DFT results

crystal & space group & case & theory & result \\
\hline
SiSn & P-6m2 & -0.8% biaxial strain in the (0001) plane & LDA & strain energy 1.857 meV atom⁻¹; mean in-plane stress (negative in compression) -1.298 GPa \\
Mg$_{17}$Ni$_{8}$Al$_{8}$SiO$_{17}$ & P4/mmm & double counting: following, bands: pbesol, kelvin: 600 & PBEsol+DMFT at 600 K & proportion of states on the magnetic ions at the poorer edge of the DMFT band gap, defined as 0 if the gap is absent or set by a broad band 0.00 % \\